According to r2SCAN+D4, AlTeBr3Cl4 in R3m has a calculated direct band gap of 2.88 eV.
According to DFT-r2SCAN, Na2GeB3 in R-3m has a cell volume per atom of 15.1 Å³/atom.
At the r2SCAN, of the electrons alone, at long wavelengths level, RbK2LiS2O8 in P-3m1 shows a RI of 1.536 and a refractive index anisotropy (Δn) of 0.005.
At the DFT-PBE level, AlGaLi in Cmcm (wavelength: 286, thickness: 10) shows a lowest principal plasma energy of 7.08 eV, a 286 nm reflectivity of 83 %, a plasmonic figure of merit −ε′/ε″ at 286 nm of 2.96, a L* of 89, a redness (a*) of -2 and a colour coordinate b* of -5.
According to phonons alone in PBEsol, at 300 K, OsB in P-6m2 has an electronic mean free path ℓ at T = 300 K of 13.5 nm.
According to r2SCAN, of the electrons alone, at long wavelengths, In2C3N6 in C2/m has a RI of 1.952 and a refractive index anisotropy (Δn) of 0.657.
In experiments on AlN (2H, P63mc) at ambient pressure, the thermal conductivity is 2.85 W/(cm K), or 285 W/(m K). In experiments on AlN (P63mc) at ambient pressure, the thermal conductivity is 180 W/(m K) (substrate ceramic). According to PET-OMAD-S+D3(BJ) (machine-learned potential), AlN (under 10 GPa) has a lattice thermal conductivity at 300 K, averaged over x, y and z of 416.9 W m-1 K-1, a κph(300 K) perpendicular to the c axis of 425.2 W m-1 K-1, a lattice thermal conductivity κL along c at 300 K of 400.2 W m-1 K-1 and an average lattice thermal conductivity of the isotopically pure crystal at 300 K of 417.6 W m-1 K-1.
According to DFT-r2SCAN, IrLi4H3 in R-3m has a net magnetic moment μ of 0.02 Bohr magnetons per atom.
At the DFT-r2SCAN level, K3H5S4O16 in P1 shows a mass per unit volume of 2.22 g/cm3 and an energy of cohesion of 4.08 eV/atom.
At the r2SCAN+rVV10 level, 2H delafossite CuYO2 shows a net magnetic moment μ of 0.00 Bohr magnetons per atom.
At the DFT-r2SCAN level, CoLaN3 in C2/m shows a r2SCAN electronic dielectric constant of 11.10.
At the DFT-r2SCAN level, Cu8K3S8 in Imm2 shows a cell volume per atom of 18.7 Å³/atom.
At the SevenNet-0 (machine-learned potential) level, ZrMoSi2 in R-3m (on the lattice of ZrTaSi2) (remark: doubtful: it relaxed to a cell whose proportions differ from the given one's by over 8%) shows a single-crystal elastic constant C11 of 125.8 GPa, a single-crystal elastic constant C12 of 109.4 GPa, a single-crystal elastic constant C13 of 121.3 GPa, a single-crystal elastic constant C33 of 114.3 GPa and a single-crystal elastic constant C44 of 68.70 GPa.
At the r2SCAN+rVV10 level, Ni4RbO8 in P21/m shows a mass per unit volume of 5.02 g/cm3 and an energy of cohesion of 4.44 eV/atom.
When TaYO4 (M' monoclinic, P2/c) is measured, the density is 7.55 g/cm³ (lightly doped phosphor). At the DFT-r2SCAN level, M'-TaYO4 shows a mass per unit volume of 7.52 g/cm3, a signed distance to the hull of all other phases (positive above) of -65 meV/atom and an energy of cohesion of 7.44 eV/atom.
At the DFT-HSE06 level, Th2CN4 in P-3m1 shows a calculated band gap of 3.14 eV.